Q: What does r²SCAN+rVV10 with HSE06 band edges give for Fd-3m La2Hf2O7(110) on Cmce BaSiN2(010)?
A: The valence band step from BaSiN$_{2}$ to La$_{2}$Hf$_{2}$O$_{7}$ is -3.08 eV and the conduction band step from BaSiN$_{2}$ to La$_{2}$Hf$_{2}$O$_{7}$ is -1.31 eV.

Task: estimate the r²SCAN+rVV10 with HSE06 band edges result for the HfO$_{2}$(100) (P4$_{2}$/nmc)/CaSb$_{2}$O$_{6}$(10$\bar{1}$2) (P$\bar{3}$1m) heterojunction.
Answer: valence band step from CaSb$_{2}$O$_{6}$ to HfO$_{2}$ 0.63 eV and conduction band step from CaSb$_{2}$O$_{6}$ to HfO$_{2}$ 2.13 eV

Q: What does r²SCAN+rVV10 with HSE06 band edges give for the InGaP$_{2}$(112) (P$\bar{4}$m2) [zincblende (110)]/ZnSnAs$_{2}$(110) (I$\bar{4}$2d) heterojunction, coincidence cell 3 (remark: not checked against measurements)?
A: The valence band step from ZnSnAs$_{2}$ to InGaP$_{2}$ is -0.50 eV and the conduction band step from ZnSnAs$_{2}$ to InGaP$_{2}$ is 0.64 eV.

Task: estimate the r²SCAN+rVV10 with HSE06 band edges result for the CuInSe$_{2}$(101) (I$\bar{4}$2d)/CuAlSe$_{2}$(101) (I$\bar{4}$2d) heterojunction, coincidence cell 3 (remark: this method missed its lab check).
Answer: valence band step from CuAlSe$_{2}$ to CuInSe$_{2}$ 0.20 eV and conduction band step from CuAlSe$_{2}$ to CuInSe$_{2}$ -1.36 eV

Task: estimate the r²SCAN+rVV10 with HSE06 band edges result for the NaCl(110) (Fm$\bar{3}$m)/CaPtF$_{6}$(01$\bar{1}$2) (R$\bar{3}$) heterojunction.
Answer: valence band step from CaPtF$_{6}$ to NaCl 0.487 eV and conduction band step from CaPtF$_{6}$ to NaCl 2.53 eV

Task: estimate the r²SCAN+rVV10 with HSE06 band edges result for I-42d CuInSe2(110) on Fm-3m LiI(110).
Answer: valence band step from LiI to CuInSe$_{2}$ 1.25 eV and conduction band step from LiI to CuInSe$_{2}$ -2.97 eV

Task: estimate the r²SCAN+rVV10 with HSE06 band edges result for P-3m1 SrMg2Sb2(0001) on P42/mnm NiF2(101).
Answer: valence band step from NiF$_{2}$ to SrMg$_{2}$Sb$_{2}$ 3.69 eV and conduction band step from NiF$_{2}$ to SrMg$_{2}$Sb$_{2}$ -1.00 eV

Task: estimate the HSE06 result for the InGaSb$_{2}$(100) (P$\bar{4}$m2) [zincblende (110)]/CdTe(110) (F$\bar{4}$3m) heterojunction (remark: not checked against measurements).
Answer: valence band step from CdTe to InGaSb$_{2}$ 0.79 eV and conduction band step from CdTe to InGaSb$_{2}$ -0.39 eV

Task: estimate the r²SCAN+rVV10 with HSE06 band edges result for the ZnGeO$_{3}$(0001) (R$\bar{3}$)/Sr$_{4}$P$_{2}$O(101) (I4/mmm) heterojunction.
Answer: valence band step from Sr$_{4}$P$_{2}$O to ZnGeO$_{3}$ -2.78 eV and conduction band step from Sr$_{4}$P$_{2}$O to ZnGeO$_{3}$ -0.225 eV

Task: estimate the r²SCAN+rVV10 with HSE06 band edges result for the BaZrO$_{3}$(100) (Pm$\bar{3}$m)/ZrO$_{2}$(001) (P4$_{2}$/nmc) heterojunction.
Answer: valence band step from ZrO$_{2}$ to BaZrO$_{3}$ 1.69 eV and conduction band step from ZrO$_{2}$ to BaZrO$_{3}$ 0.673 eV

Task: estimate the r²SCAN+rVV10 with HSE06 band edges result for the RuSi(100) (P2$_{1}$3)/CaSO$_{4}$(010) (Cmcm) heterojunction.
Answer: valence band step from CaSO$_{4}$ to RuSi 4.23 eV and conduction band step from CaSO$_{4}$ to RuSi -3.29 eV

Task: estimate the r²SCAN+rVV10 with HSE06 band edges result for the PbTiO$_{3}$(100) (P4mm)/InGaSb$_{2}$(001) (P$\bar{4}$m2) [zincblende (100)] heterojunction.
Answer: valence band step from InGaSb$_{2}$ to PbTiO$_{3}$ -2.81 eV and conduction band step from InGaSb$_{2}$ to PbTiO$_{3}$ -0.06 eV

Task: estimate the r²SCAN+rVV10 with HSE06 band edges result for the CuGaTe$_{2}$(110) (I$\bar{4}$2d)/Si$_{2}$CN$_{4}$(100) (Aea2) heterojunction.
Answer: valence band step from Si$_{2}$CN$_{4}$ to CuGaTe$_{2}$ 2.01 eV and conduction band step from Si$_{2}$CN$_{4}$ to CuGaTe$_{2}$ -2.56 eV

Q: What does r²SCAN+rVV10 with HSE06 band edges give for the SiGe(110) (F$\bar{4}$3m)/GaP(110) (F$\bar{4}$3m) heterojunction (remark: not checked against measurements)?
A: The valence band step from GaP to SiGe is 0.90 eV.

Q: What does r²SCAN+rVV10 with dielectric-dependent hybrid r²SCAN band edges give for the AlAs(110) (F$\bar{4}$3m)/AlInP$_{2}$(100) (P$\bar{4}$m2) [zincblende (110)] heterojunction, coincidence cell 2 (remark: not checked against measurements)?
A: The valence band step from AlInP$_{2}$ to AlAs is 0.10 eV and the conduction band step from AlInP$_{2}$ to AlAs is -0.04 eV.

Q: What does r²SCAN+rVV10 with HSE06 band edges give for the InGa$_{3}$N$_{4}$(010) (Cm) [wurtzite (11-20)]/SiS$_{2}$(010) (Ibam) heterojunction?
A: The valence band step from SiS$_{2}$ to InGa$_{3}$N$_{4}$ is 1.57 eV and the conduction band step from SiS$_{2}$ to InGa$_{3}$N$_{4}$ is -0.12 eV.